## InNaSeTe (Cc), bismuth replacing tellurium (Bi(Te)), 1 in 8
DFT (LDA) results
remark: doubtful: it includes the strain energy of another functional's geometry
substitution energy: 1.45 eV

## ZnPdMg2 (P4/mmm)
DFT (r2SCAN) results
remark: metallic, and in good metals electrons carry most of the heat
bulk over shear modulus: 2.12
longitudinal sound speed: 4.74 km/s
transverse sound speed: 2.55 km/s
mean sound speed: 2.85 km/s
Debye temperature: 333 K
minimum lattice thermal conductivity: 0.85 W/(m K)

## celestine (strontium sulfate)
DFT (r2SCAN) results
electron density of states mass: 0.49 m_e
effective density of conduction states at 300 K: 8.6e+18 per cm³
distance to the next conduction band: 0.88 eV
hole mass: 4.1 m_e
hole density of states mass: 7.5 m_e
effective density of valence states at 300 K: 5.2e+20 per cm³

## low-BaSi2O5(100) with an orthorhombic Ni2Si(100) overlayer
r2SCAN+rVV10 results
shortest distance across: 2.02 Å
interface dipole: 2.70 eV